First-principles data

Calculations on copper zinc tin selenide in I-42m with r²SCAN+rVV10 yield a magnetic moment of 0.00 μB per formula unit.
Calculations on KCuPu2S4 in Cmcm with r²SCAN yield a magnetic moment of 0.00 μB per formula unit.
With LDA, we obtain for Ba2PtNiO6 in Fm-3m a magnetic moment of 0.00 μB per formula unit.
With r²SCAN+rVV10, we obtain for Rb2CaCdBr6 in Fm-3m a magnetic moment of 0.00 μB per formula unit.
With HISS, we obtain for AgMn2TlTe4 in I-42m a magnetic moment of 0.00 μB per formula unit.
Calculations on Rb2VO3F in Cm with r²SCAN yield a magnetic moment of 0.00 μB per formula unit.
Calculations on Th2O2Te in I4/mmm with r²SCAN yield a magnetic moment of 0.31 μB per formula unit.
Calculations on Rh2TaIn in Fm-3m with r²SCAN yield a magnetic moment of 0.00 μB per formula unit.
With r²SCAN, we obtain for NaWO3 in Pm-3m a magnetic moment of 0.00 μB per formula unit.
Calculations on SCl6 in R3m with rev-vdW-DF2 yield a magnetic moment of 0.00 μB per formula unit.
Calculations on Ca5Ni2Ag in I4/mcm with GGA-PBE yield a magnetic moment of 0.00 μB per formula unit.
With r²SCAN, we obtain for MnSnBr6 in R-3 a magnetic moment of 0.00 μB per formula unit.
With r²SCAN+rVV10, we obtain for MgGaSbTe in R3m a magnetic moment of 0.00 μB per formula unit.
Calculations on Bi4O9 in R-3m with r²SCAN yield a magnetic moment of 0.00 μB per formula unit.
Calculations on Ni2TaGa in Fm-3m with r²SCAN yield a magnetic moment of 0.00 μB per formula unit.
With GGA-PBE, we obtain for Rb2LiVSe4 in Fddd a magnetic moment of 0.00 μB per formula unit.
Calculations on Y2FeCrO6 in P21/c with r²SCAN+U yield a magnetic moment of 2.0 μB per formula unit.
With r²SCAN, we obtain for TiTaC2 in P4/mmm a magnetic moment of 0.00 μB per formula unit.
With GGA-PBEsol, we obtain for LiOsF6 in R-3 (remark: other calculations of this phase find no net moment) a magnetic moment of 3.00 μB per formula unit.
With r²SCAN+rVV10, we obtain for ZnBe2S3 in C2 a magnetic moment of 0.00 μB per formula unit.
Calculations on Ca2CoGaO5 in C2 with r²SCAN yield a magnetic moment of 2.00 μB per formula unit.
Calculations on BaCaNb4O8 in P21/m with r²SCAN yield a magnetic moment of 0.00 μB per formula unit.
Calculations on cesium cadmium tribromide in Cmcm with HSEsol yield a magnetic moment of 0.00 μB per formula unit.
With r²SCAN, we obtain for Cr2MnCo in F-43m a magnetic moment of 4.07 μB per formula unit.